When calcium bismuth tantalate in Cmc2<sub>1</sub> is calculated with r2SCAN, the spontaneous polarisation is 41.4 μC cm⁻², the upper bound on the polarization switching barrier is 12.5 meV per atom, the upper limit on the depth of the polar energy well is 12.5 meV per atom, the upper bound on the ideal switching field is 5.5 MV/cm and the energy of the nonpolar reference structure relative to the polar phase is 12.5 meV per atom. When Ba<sub>2</sub>MoO<sub>5</sub> in Pna2<sub>1</sub> is calculated with r2SCAN, the spontaneous polarisation is 25.8 μC cm⁻², the upper bound on the polarization switching barrier is 4.2 meV per atom, the upper limit on the depth of the polar energy well is 4.2 meV per atom, the upper bound on the ideal switching field is 2.6 MV/cm and the energy of the nonpolar reference structure relative to the polar phase is 4.2 meV per atom. When V2WO8 in Cm is calculated with r2SCAN, the spontaneous polarisation is 32.1 μC cm⁻², the upper bound on the polarization switching barrier is 24.8 meV per atom, the upper limit on the depth of the polar energy well is 24.8 meV per atom, the upper bound on the ideal switching field is 15.3 MV/cm and the energy of the nonpolar reference structure relative to the polar phase is 24.8 meV per atom. We ran r2SCAN on TbCuB5O10 in Ibam and found that its spontaneous polarisation is 0.0 μC cm⁻². When P<sub>3</sub>TeO<sub>9</sub> in Cc is calculated with r2SCAN, the spontaneous polarisation is 7.6 μC cm⁻², the upper bound on the polarization switching barrier is 42.7 meV per atom, the upper limit on the depth of the polar energy well is 42.7 meV per atom, the upper bound on the ideal switching field is 176 MV/cm and the energy of the nonpolar reference structure relative to the polar phase is 42.7 meV per atom. When Ca<sub>2</sub>Ga<sub>2</sub>O<sub>5</sub> in Ima2 is calculated with r2SCAN, the spontaneous polarisation is 40.0 μC cm⁻², the upper bound on the polarization switching barrier is 62.9 meV per atom, the upper limit on the depth of the polar energy well is 62.9 meV per atom, the upper bound on the ideal switching field is 32.5 MV/cm and the energy of the nonpolar reference structure relative to the polar phase is 62.9 meV per atom. We ran r2SCAN, at 0 K, by one route on SrCa<sub>3</sub>Hf<sub>4</sub>O<sub>12</sub> in Pmc2<sub>1</sub> and found that its spontaneous polarisation is 1.8 μC cm⁻².